At the r2SCAN level, Pd3Se2 in R32, no. 155 (at 2.5 GPa) shows a volume of 18.5 Å³/atom.
According to r²SCAN+U, SrTa2V2O11 in Cc, no. 9 has a density of 5.11 g/cm³ and an energy above competing phases of -5 meV/atom.
According to r2SCAN, Mo2Be2C3 in P6_3/mmc, no. 194 has a formation energy of -0.22 eV/atom.
According to r²SCAN+rVV10, NiPS3(001) (C2/m) with a ScAl3C3(0001) (P6_3/mmc) overlayer has a work of separation of 1.25 J/m² and a shortest distance across of 2.69 Å.
According to r2SCAN, HfRhIrZn in F-43m, no. 216 has a calculated band gap with spin-orbit coupling of 0.00 eV.
According to HSE06, a lanthanum dopant on a zirconium site adjacent to a carbon dopant on an oxygen site (LaZr–CO) in m-zirconia has a metastable transition level above valence band (+4/+3) of 2.17 eV, a metastable transition level below conduction band (+4/+3) of 3.04 eV, a metastable transition level above valence band (+3/+2) of 3.12 eV, a metastable transition level below conduction band (+3/+2) of 2.09 eV, a metastable transition level above valence band (+2/+1) of 2.95 eV and a metastable transition level below conduction band (+2/+1) of 2.25 eV.
At the r2SCAN level, Cu2GaAlO4 in P2/m, no. 10 shows a formation energy of -1.89 eV/atom.
According to r²SCAN+rVV10, C12H10Br2N2 in P2_1/c, no. 14 has a formation energy of -0.01 eV/atom.
According to r²SCAN+rVV10, LiBaLaSe3 in Cmcm, no. 63 has a hole mass (along b) of 0.96 m_e, a hole mass (along a) of 1.6 m_e and a hole mass (along c) of 3.2 m_e.
At the MS-B86bl level, Fe2PtPd3Ir2 in Pmmm, no. 47 shows a magnetic moment of 1.05 μB/atom.
At the r²SCAN+rVV10 level, Na3Ba2PaTe6 in C2/m, no. 12 shows a calculated band gap of 1.25 eV.
At the r²SCAN+U level, Li2NiZrO4 in I-4m2, no. 119 shows a distance to the next valence band of its spin of 0.09 eV.
According to HSE06, C 1s in 4H-silicon carbide in P6_3mc, no. 186 has a binding energy from the valence band top of 280.85 eV.
At the r2SCAN level, Ni2CrSe4 in C2/m, no. 12 shows a largest atomic moment of 2.78 μB, a magnetisation of 0.00 T and a size of the spin polarisation at Fermi level of 0.00 %.
At the rVV10 level, C2HgN2Se2 in P21/c shows a formation energy of 0.34 eV/atom.
According to HSE06, Ti4ZrMo3C4 in R3m, no. 160 has a formation energy of -0.47 eV/atom.
According to LDA, SnVS3Se in P3m1 (on the lattice of SnTaS3Se) has a magnetic moment of 0.18 μB/atom.
At the r²SCAN, at 300 K with vibrations level, Sc2CdN in Cmcm, no. 63 shows a volume at 300 K with vibrations by r2SCAN of 16.72 Å³ per atom.
According to r²SCAN+rVV10, (H3O)Ga(H5O2)F5·2H2O in Pc has an electron effective mass of 0.56 m_e.
At the r2SCAN level, Mg2AlNbO6 in R3 shows a bulk modulus of 176 GPa.
At the r²SCAN+rVV10 with HSE06 band edges level, CdS(11-20) (P6_3mc) contacted by HoRh(110) (Pm-3m) (remark: this method failed a lab check: a barrier's change between two metals on one substrate; 4f levels left out) shows an electron barrier of -0.174 eV and a hole barrier of 2.37 eV.
According to HSE06, SrEuCl2F2 in P4mm, no. 99 has a calculated least direct gap of 3.42 eV.
At the r2SCAN level, Cu2SCl in R3m shows a least plasma energy over polarisations of 2.38 eV, a ratio of the second-greatest to the greatest of the three principal plasma energies of 1, a share of sunlight that a flat surface absorbs of 58 %, a transmittance of daylight through a film 200 nm thick of 13 %, a plasmonic quality −ε1/ε2 at 555 nm of 0.00 and a reflectance at 555 nm of 4 %.
According to r²SCAN+D3(BJ)-ATM, Sc2Zn2O5 in P-3m1, no. 164 has a calculated smallest direct gap of 3.263 eV.
At the r²SCAN+rVV10 level, KNaHgSe2 in P2/c, no. 13 shows an energy above hull of 15 meV/atom, a cohesive energy of 2.57 eV/atom, a density of 4.53 g/cm³ and a formation energy with spin-orbit coupling of -0.934 eV/atom.
At the r²SCAN+rVV10 shifted to the HSE06 gap level, MnPt3O8 in R-3m, no. 166 shows a calculated onset above band gap of 0.01 eV, an onset of direct absorption at 10 per μm of 3.10 eV, a direct absorption at 589 nm of 0.00 per μm and an efficiency of an ideal solar cell 0.5 μm thick by direct absorption of 8.4 %.
At the r2SCAN level, a neutral vacant copper site (VCu) in quadruple perovskite calcium copper ruthenate (Cu-rich) shows a formation energy of 1.25 eV.
At the r2SCAN level, LaHfAu2Ga2 in P-6m2, no. 187 shows a field gradient Vzz (Ga) of 7.49 ×10²¹ V/m², a field gradient's asymmetry (Ga) of 0.00, a quadrupole coupling size (Ga) of 31.0 MHz and a highest NQR line (Ga) of 15.5 MHz.
At the PET-OMat-S (machine-learned potential) level, Mo2Ru3Ag2Rh in Amm2, no. 38 (remark: without LO-TO splitting) shows a highest zone-center phonon of 225 cm-1.
At the r2SCAN level, the τ7-Fe2Al3Si3 (010) surface (no spin) shows a surface energy of 1.51 J/m2.
According to r2SCAN, EuAg5 in P6/mmm, no. 191 has a field gradient Vzz (Eu) of 8.78 ×10²¹ V/m², a field gradient's asymmetry (Eu) of 0.00, a quadrupole coupling size (Eu) of 192 MHz and a highest NQR line (Eu) of 57.5 MHz.
According to r²SCAN with HSE06 band edges, a hydrogen interstitial (H_{i}) in Hf3O3N2 in Cm, no. 8 (in the growth that favours it most) (remark: further charges may be stable) has a formation energy with Fermi level at valence band top (charge +1) of -1.19 eV and a formation energy with Fermi level at valence band top (charge -1) of 4.45 eV.